Simulation summary

1. substitutional As at the SiO2/Si(001) interface, Si site, dimer model, 0.84×10¹⁴ cm⁻²: r2SCAN (remark: includes band bending; an idealized interface; this method failed its lab check) upward shift of the SiO2 band edges relative to silicon caused by the dopant -0.34 eV